1. TlP₄N₇ in Pmn2₁: r2SCAN ΔE_hull 7 meV per atom, cohesive energy (E_coh) 4.55 eV/atom, density ρ 4.96 g cm⁻³, formation enthalpy with spin-orbit coupling -0.443 eV/atom
2. beta-silicon nitride, Vac_Si defect: HSE06 emission bandwidth at 300 K for electron capture by a center of charge -3 0.68 eV
3. Au₄Rh₃La₂ in Fmmm: r2SCAN ρλ along the worst axis 23.1 ×10⁻¹⁶ Ω m², transport spin polarization Pt 21 %
4. Ti₂CuO₅ in C2/c: r2SCAN K0 171 GPa
5. Rh(NH3)3Cl3 in P21/m: r²SCAN+rVV10 hydrostatic pressure coefficient of the energy gap -29.8 meV/GPa, calculated change in band gap per unit volumetric strain 0.49 eV, calculated aV (lowest direct gap) 0.23 eV, modulus of hydrostatic compression 16.5 GPa
6. BiPbS₂F in P4/nmm: optB86b-vdW formation energy per atom -1.06 eV/atom
7. film of hexagonal GaN (0001)A on B₆As (0001), lattice match 4: r²SCAN+rVV10 with HSE06 band edges valence band offset (film relative to the substrate) 0.133 eV, conduction band offset (film relative to the substrate) -0.0592 eV
8. ScAuSrTe₃ in P2₁/m: r²SCAN+rVV10 V/N 28.8 Å³/atom
9. zinc-blende AlAs in F-43m, -2% biaxial strain in the (001) plane: PBEsol softest optical mode frequency at q = 0 (negative if unstable) 359.5 cm-1, ⟨ε∞⟩ 9.473, isotropically averaged refractive index n(λ → ∞) 3.078; vs experiment: unstrained AlAs (sphalerite, F-43m): electronic permittivity 8.16 (extrapolated to high frequency); unstrained AlAs (zincblende, F-43m): refractive index 3.2 (298 K)
10. VFe8 in I4/mmm: PBEsol (remark: doubtful) net magnetic moment μ 1.75 μ_B/atom
11. C11H19ClNNbOSi in P-1: r²SCAN+rVV10 B/G 1.63, speed of longitudinal sound waves 3.44 km/s, transverse sound velocity 2.00 km/s, mean sound velocity vm 2.22 km/s, Debye temperature θD 307 K, minimal lattice thermal conductivity (k_min) 0.90 W m-1 K-1
12. CaTl₂RbCl₅ in Immm: r²SCAN+rVV10 shifted to the HSE06 gap refractive index na at 589 nm 1.81, refractive index nb at 589 nm 1.81, index of refraction along c at a wavelength of 589 nm 1.87